Simulation summary

Task: estimate the r2SCAN meta-GGA result for In$_{2}$PtPdBa (space group P4/nmm, #129).
Answer: absolute value of the nuclear quadrupole coupling constant of palladium 136 MHz and highest zero-field quadrupole resonance frequency of the Pd nuclei 40.7 MHz

Q: What does r2SCAN meta-GGA give for Ca2TiPd3As4 (space group P-4m2)?
A: The absolute value of the nuclear quadrupole coupling constant of titanium is 9.77 MHz and the highest zero-field quadrupole resonance frequency of the Ti nuclei is 2.09 MHz.

Task: estimate the r2SCAN meta-GGA result for KBaSiO3(OH) (space group P21).
Answer: absolute value of the nuclear quadrupole coupling constant of barium 68.3 MHz, highest zero-field quadrupole resonance frequency of the Ba nuclei 34.9 MHz, principal EFG component V$_{zz}$ at the H site 2.54 ×10²¹ V/m², EFG asymmetry (H) 0.08, absolute value of the nuclear quadrupole coupling constant of hydrogen 0.176 MHz and highest zero-field quadrupole resonance frequency of the H nuclei 0.135 MHz

Task: estimate the r2SCAN meta-GGA result for Zr2RuAg (space group P4/mmm).
Answer: absolute value of the nuclear quadrupole coupling constant of ruthenium 6.80 MHz, highest zero-field quadrupole resonance frequency of the Ru nuclei 2.04 MHz, principal EFG component V$_{zz}$ at the Ag site 2.02 ×10²¹ V/m² and EFG asymmetry (Ag) 0.00

Q: What does r2SCAN+U+rVV10 give for TiGeO$_{3}$ (space group I4/m, #87)?
A: The absolute value of the nuclear quadrupole coupling constant of germanium is 112 MHz and the highest zero-field quadrupole resonance frequency of the Ge nuclei is 18.6 MHz.

Q: What does r2SCAN meta-GGA give for AuCuTiZr (space group P4mm, #99)?
A: The absolute value of the nuclear quadrupole coupling constant of titanium is 12.6 MHz, the highest zero-field quadrupole resonance frequency of the Ti nuclei is 2.70 MHz, the principal EFG component V$_{zz}$ at the Cu site is -1.60 ×10²¹ V/m², the EFG asymmetry (Cu) is 0.00, the absolute value of the nuclear quadrupole coupling constant of copper is 8.51 MHz and the highest zero-field quadrupole resonance frequency of the Cu nuclei is 4.26 MHz.

Q: What does r2SCAN+U give for CrLi$_{4}$SbO$_{6}$ (space group C2, #5)?
A: The absolute value of the nuclear quadrupole coupling constant of antimony is 33.1 MHz and the highest zero-field quadrupole resonance frequency of the Sb nuclei is 8.93 MHz.

Q: What does r2SCAN meta-GGA give for In$_{2}$Zn$_{2}$Ba$_{3}$ (space group C2/m, #12)?
A: The absolute value of the nuclear quadrupole coupling constant of indium is 249 MHz and the highest zero-field quadrupole resonance frequency of the In nuclei is 40.4 MHz.

Q: What does r2SCAN meta-GGA give for monoclinic NaRbCsF3 (space group P21/m)?
A: The absolute value of the nuclear quadrupole coupling constant of rubidium is 4.71 MHz, the highest zero-field quadrupole resonance frequency of the Rb nuclei is 2.47 MHz, the principal EFG component V$_{zz}$ at the Na site is -0.45 ×10²¹ V/m², the EFG asymmetry (Na) is 0.69, the absolute value of the nuclear quadrupole coupling constant of sodium is 1.14 MHz and the highest zero-field quadrupole resonance frequency of the Na nuclei is 0.615 MHz.

Task: estimate the r2SCAN+U result for MoHf$_{2}$Ba$_{3}$O$_{9}$ (space group C2/m, #12).
Answer: absolute value of the nuclear quadrupole coupling constant of molybdenum 5.46 MHz and highest zero-field quadrupole resonance frequency of the Mo nuclei 1.64 MHz

Q: What does r2SCAN meta-GGA give for Pd$_{2}$EuLa (space group Amm2, #38)?
A: The absolute value of the nuclear quadrupole coupling constant of europium is 13.6 MHz and the highest zero-field quadrupole resonance frequency of the Eu nuclei is 4.02 MHz.

Task: estimate the r2SCAN meta-GGA result for K$_{2}$MgSe$_{2}$O$_{6}$ (space group R$\bar{3}$m, #166).
Answer: absolute value of the nuclear quadrupole coupling constant of magnesium 1.44 MHz, highest zero-field quadrupole resonance frequency of the Mg nuclei 0.433 MHz, principal EFG component V$_{zz}$ at the Se site -34.6 ×10²¹ V/m², EFG asymmetry (Se) 0.00, principal EFG component V$_{zz}$ at the O site 13.6 ×10²¹ V/m² and EFG asymmetry (O) 0.01

Task: estimate the r2SCAN meta-GGA result for W$_{2}$LuCsO$_{8}$ (space group P2/c, #13).
Answer: absolute value of the nuclear quadrupole coupling constant of lutetium 641 MHz, highest zero-field quadrupole resonance frequency of the Lu nuclei 132 MHz, principal EFG component V$_{zz}$ at the W site -37.9 ×10²¹ V/m² and EFG asymmetry (W) 0.14

Task: estimate the r2SCAN meta-GGA result for LaSc2Ag2 (space group P4/mbm).
Answer: absolute value of the nuclear quadrupole coupling constant of scandium 11.7 MHz, highest zero-field quadrupole resonance frequency of the Sc nuclei 2.52 MHz, principal EFG component V$_{zz}$ at the Ag site -2.81 ×10²¹ V/m² and EFG asymmetry (Ag) 0.81

Q: What does r2SCAN meta-GGA give for Ga$_{4}$Ta$_{2}$Hf (space group I4/mmm, #139)?
A: The absolute value of the nuclear quadrupole coupling constant of tantalum is 2087 MHz, the highest zero-field quadrupole resonance frequency of the Ta nuclei is 447 MHz, the principal EFG component V$_{zz}$ at the Ga site is -8.37 ×10²¹ V/m², the EFG asymmetry (Ga) is 0.21, the absolute value of the nuclear quadrupole coupling constant of gallium is 34.6 MHz and the highest zero-field quadrupole resonance frequency of the Ga nuclei is 17.4 MHz.

Task: estimate the r2SCAN meta-GGA result for Rh$_{5}$V$_{2}$Ge (space group Pbam, #55).
Answer: absolute value of the nuclear quadrupole coupling constant of germanium 32.8 MHz and highest zero-field quadrupole resonance frequency of the Ge nuclei 5.42 MHz

Q: What does r2SCAN meta-GGA give for NaBa3RuO6 (space group R-3c)?
A: The absolute value of the nuclear quadrupole coupling constant of barium is 76.5 MHz, the highest zero-field quadrupole resonance frequency of the Ba nuclei is 41.4 MHz, the principal EFG component V$_{zz}$ at the Ru site is -0.46 ×10²¹ V/m², the EFG asymmetry (Ru) is 0.00, the absolute value of the nuclear quadrupole coupling constant of ruthenium is 5.16 MHz and the highest zero-field quadrupole resonance frequency of the Ru nuclei is 1.55 MHz.

Task: estimate the r2SCAN+U+rVV10 result for InMn$_{3}$Cs$_{4}$Cl$_{12}$ (space group Im$\bar{3}$m, #229).
Answer: absolute value of the nuclear quadrupole coupling constant of manganese 15.7 MHz, highest zero-field quadrupole resonance frequency of the Mn nuclei 4.72 MHz and principal EFG component V$_{zz}$ at the In site 0.00 ×10²¹ V/m²

Task: estimate the r2SCAN meta-GGA result for CuRhNiTa (space group I$\bar{4}$m2, #119).
Answer: absolute value of the nuclear quadrupole coupling constant of nickel 3.32 MHz, highest zero-field quadrupole resonance frequency of the Ni nuclei 1.66 MHz, principal EFG component V$_{zz}$ at the Rh site 0.63 ×10²¹ V/m², EFG asymmetry (Rh) 0.00, principal EFG component V$_{zz}$ at the Cu site -3.35 ×10²¹ V/m² and EFG asymmetry (Cu) 0.00

Task: estimate the r2SCAN meta-GGA result for MnFe2CuN (space group P4/mmm).
Answer: absolute value of the nuclear quadrupole coupling constant of nitrogen 0.321 MHz and highest zero-field quadrupole resonance frequency of the N nuclei 0.241 MHz

Q: What does r2SCAN meta-GGA give for ordered Ta$_{0.5}$Nb$_{0.5}$Si$_{2}$ (space group C2/m, #12)?
A: The absolute value of the nuclear quadrupole coupling constant of niobium is 6.60 MHz and the highest zero-field quadrupole resonance frequency of the Nb nuclei is 1.09 MHz.

Task: estimate the r2SCAN meta-GGA result for TaIr2Zn (space group I4/mmm).
Answer: absolute value of the nuclear quadrupole coupling constant of zinc 0.467 MHz and highest zero-field quadrupole resonance frequency of the Zn nuclei 0.140 MHz

Q: What does r2SCAN+U+rVV10 give for CrNaRb$_{2}$I$_{6}$ (space group C2/m, #12)?
A: The absolute value of the nuclear quadrupole coupling constant of sodium is 0.733 MHz, the highest zero-field quadrupole resonance frequency of the Na nuclei is 0.369 MHz, the principal EFG component V$_{zz}$ at the Cr site is 1.68 ×10²¹ V/m², the EFG asymmetry (Cr) is 0.00, the absolute value of the nuclear quadrupole coupling constant of chromium is 6.11 MHz and the highest zero-field quadrupole resonance frequency of the Cr nuclei is 3.05 MHz.

Task: estimate the r2SCAN meta-GGA result for CrZrSi (space group P4/nmm, #129).
Answer: absolute value of the nuclear quadrupole coupling constant of chromium 1.69 MHz, highest zero-field quadrupole resonance frequency of the Cr nuclei 0.844 MHz, principal EFG component V$_{zz}$ at the Si site 0.19 ×10²¹ V/m² and EFG asymmetry (Si) 0.00